We ran hybrid DFT (HSE06) on BaNb2O6 [C2221] and found that its net magnetic moment is 0.00 μB per formula unit.
When Nb4MnRuIr6 [C2/m] is calculated with DFT-PBEsol (remark: doubtful: it relaxed to a cell whose proportions differ from the given one's by over 8%; another spin order may be lower), the net magnetic moment is 1.01 μB per formula unit.
We ran HSE06+D3 on MgGa2Se4 [I-4] and found that its net magnetic moment is 0.00 μB per formula unit.
We ran r²SCANh on Ta3O8 [Pmma] (remark: the magnetic order is undecided) and found that its net magnetic moment is 1.00 μB per formula unit.